{"formula": "NaSrLaZn3O6", "sg": "P1, triclinic", "xc": "DFT (r2SCAN)", "bulk modulus B_0 [GPa]": 94}
{"formula": "NaCaVO4", "sg": "Cmcm, orthorhombic", "xc": "DFT (r2SCAN)", "V–O nearest-neighbor distance [angstrom]": 1.68, "Na–O nearest-neighbor distance [angstrom]": 2.29, "Ca–O nearest-neighbor distance [angstrom]": 2.32}